1. VFe$_5$Pd$_2$ (space group #139): PET-OMat-S (machine-learned potential) (remark: doubtful: it relaxed to a cell whose proportions differ from the given one's by over 8%) conventional cell volume (16 atoms) 207.5 Å³
2. LiCuThSe$_3$ (space group #63): hybrid DFT (HSE06) unit cell volume (Z = 4) 632.4 Å³